DFT results

Rh5Al in P4/mmm by r2SCAN -> room-temperature resistivity 14.0 μΩ cm
MgCdSeS in P3m1 by r²SCAN and r²SCAN+rVV10 -> ε_inf 4.79, vibrational part of the static dielectric constant 2.88, optical refractive index 2.19, optical anisotropy Δn 0.024, sub-bandgap reflectance 0.139, electronic part of the polarisability (α_el) 13.6 Å³ per formula unit
C6H10Br4FeN2 in P21/m by HSE06 -> computed E_g (direct) 0.89 eV
CrMnPt14 in P4/mmm by r2SCAN -> magnitude of C_Q(Mn) 1.19 MHz, highest NQR transition frequency for Mn 0.357 MHz
Fe9Co7 in Pm-3m, (110) surface by RPBE -> hydrogen adsorption energy calculated with the RPBE functional -0.48 eV
TiVS4 in I41md by PBEsol -> formation energy -1.04 eV atom⁻¹
Ce3Ir2Cu2Si4 in Immm by r2SCAN -> average Ce Bader charge 1.51 e, average Ir Bader charge -1.46 e, average Cu Bader charge -0.65 e, average Si Bader charge -0.08 e
manganese tetraboride (MnB4) in Pnnm by r2SCAN -> formation energy -0.24 eV atom⁻¹